DFT results

Formula & Space group & Theory & Total magnetic moment [μB/formula unit] \\
\hline
Mn2BeB2 & Cmmm & r2SCAN & 0.00 \\